Computed values

[r²SCAN] Co2Al2Si in P-3m1: cell volume (Z = 1) = 63.15 Å³
[PBEsol] Sn4AuNi in P2_1/c: cell volume = 269.9 Å³, number of atoms in the cell = 12
[r²SCAN] Be2ZnSe3 in Cc: cell volume (Z = 4) = 454.1 Å³
[SevenNet-l3i5 (machine-learned potential)] RhFeGe in P-62m: cell volume = 130.1 Å³, number of formula units Z = 3
[PBE+U] LiMnTiO4 in C2/c: cell volume (28 atoms) = 305.8 Å³
[r²SCAN] PdNi2RhO6 in R3: cell volume (hexagonal axes, Z = 3) = 301.5 Å³
[r²SCAN] GaAl2BAs4 in Pm: cell volume = 162.9 Å³, number of formula units Z = 1
[PBEsol] AlScN2 in P3m1: cell volume = 48.93 Å³, number of formula units Z = 1
[PBE+D3(BJ)] SnHfS3Se in P3m1: cell volume = 137.3 Å³, number of formula units Z = 1, volume per atom = 22.88 Å³
[TM] zinc-blende indium phosphide in F-43m: cell volume = 203.1 Å³, number of atoms in the cell = 8
[r²SCAN] KLaMg4As4 in C2/c: cell volume = 1001 Å³, number of atoms in the cell = 40
[MS0] NbN (niobium nitride) in Pm-3m: cell volume (Z = 3) = 75.95 Å³, volume per atom = 12.66 Å³
[r2SCAN+rVV10] SnAl2ZnO5 in P2_1: cell volume (18 atoms) = 243.2 Å³
[optPBE-vdW] Cd2SSe in R3m: cell volume (hexagonal axes, 12 atoms) = 338.5 Å³
[PBEsol] Zr4CN2O in P2/m: cell volume = 96.39 Å³, number of formula units Z = 1
[r2SCAN+U] Mn3O5F in Pmn2_1: cell volume (18 atoms) = 177.1 Å³, volume per atom = 9.840 Å³
[MACE-MPA-0 (machine-learned potential)] Pd3Fe in Pmmm: cell volume (Z = 1) = 59.16 Å³
[r2SCAN+U] Ag2PuCl6 in Pnnm: cell volume (18 atoms) = 484.6 Å³, volume per atom = 26.92 Å³
[HSE06] Ba3Na4P4 in Immm: cell volume (Z = 2) = 572.9 Å³
[PBE] AsTaO4 in Cmmm: cell volume = 149.2 Å³, number of atoms in the cell = 12
[r²SCAN] palmierite-type barium orthovanadate: cell volume (hexagonal axes, Z = 3) = 619.7 Å³
[r2SCAN+rVV10] Ta3CoS6 in P6_322: cell volume = 341.4 Å³, number of formula units Z = 2
[PBE] PtTiSi2 in Pmn2_1: cell volume (8 atoms) = 116.9 Å³
[Stillinger-Weber (force field)] wurtzite cadmium sulfide: cell volume = 99.33 Å³, number of formula units Z = 2, volume per atom = 24.83 Å³